Simulation summary

crystal; space group; system; method; maximum PF/τ at 300 K [×10¹⁰ W/(m K² s)]; maximum PF/τ at 600 K [×10¹⁰ W/(m K² s)]; maximum PF/τ at 900 K [×10¹⁰ W/(m K² s)]
MgZrN₂; Pnma, #62; n-type conduction; HSE06+SOC; 7.1; 17; 29